Calculated properties

Formula  Symmetry  Functional  Remark  Result
orthorhombic Y2FeIrGa4  Amm2, No. 38  PBEsol  not the ground state  cell volume (Z = 2) 279.0 Å³
orthorhombic MgBe5NiO8  Immm, No. 71  HSE12  -  cell volume 210.7 Å³; number of formula units Z 2
tetragonal Au2CuIn  I4/mmm, No. 139  PET-OMAD-S (machine-learned potential)  -  cell volume 132.6 Å³; number of atoms in the cell 8
Sr3Ge2Sb4  P21/c  r2SCAN+rVV10  -  cell volume 1179 Å³; number of atoms in the cell 36
La3GdO4Br4  P4mm  r2SCAN  -  cell volume (12 atoms) 263.5 Å³; volume per atom 21.96 Å³
PtSc2S4  P-1  r2SCAN+rVV10  -  cell volume (70 atoms) 1426 Å³
orthorhombic SrNiSi2  Cmcm, No. 63  r2SCAN  -  cell volume 292.0 Å³; number of formula units Z 4; volume per atom 18.25 Å³
monoclinic InGaAlPTe3  Cm, No. 8  r2SCAN  -  cell volume 416.1 Å³; number of atoms in the cell 14; volume per atom 29.72 Å³